Simulation summary

| formula | symmetry | system | method | result |
|---|---|---|---|---|
| As2Se3 | P-1 | - | r2SCAN + SOC | undoped Seebeck coefficient with scattering by density of states (900 K) -100 μV/K |
| monoclinic sodium antimony disulfide | - | (001) surface, 14.2 Å thick film | r2SCAN+rVV10+SOC | surface electron affinity 3.9 eV |
| Co2(AsO4)Cl | P21/m | - | hybrid DFT (HSE06) | calculated band gap 4.5 eV |
| KC2O2N7 | P21/c | - | DFT (r2SCAN) | energy above hull 602 meV/atom; cohesive energy 4.58 eV/atom; density 1.90 g/cm³ |
| lanthanum borogermanate | P31 | V_{Ge} | r2SCAN with HSE06 band edges | zero phonon line (electron capture at charge -2) 3.28 eV; relaxation energy (electron capture at charge -2) 3.79 eV; mean phonon energy (electron capture at charge -2) 44 meV; lower bound on the Huang Rhys factor (electron capture at charge -2) 86.2; classical barrier to nonradiative capture (electron capture at charge -2) 0.02 eV |
| FexLa1−xPd3 (x = 0.25) | Pm-3m | random substitutional alloy | DFT (r2SCAN) | formation energy -0.6 eV per atom |
| xenotime ytterbium phosphate | - | - | MS2 | calculated least direct gap 0.77 eV |
| C22H16N6O10Zn | P-1 | - | r2SCAN+rVV10 | electron mass (at 13° from a) 4.6 m_e; electron mass (at 14° from the normal to the ab plane) 8.9 m_e; electron mass (at 23° from b) 9.1 m_e |
| Lu2NiSn6 | Cmmm | - | DFT (r2SCAN) | bulk modulus 71 GPa |
| EuPuN2 | R-3m | - | hybrid DFT (HSE06) | calculated band gap 0.0 eV |
| Sc6Au2CO | Fm-3m | - | DFT (r2SCAN) | density 6.68 g/cm³ |
| Cu5Au5Al2 | C2/m | - | DFT (r2SCAN) | states at the Fermi level per eV per atom of its element (Cu 3d) 0.11; states at the Fermi level per eV per atom of its element (Au 5d) 0.094; states at the Fermi level per eV per atom of its element (Al 3p) 0.48 |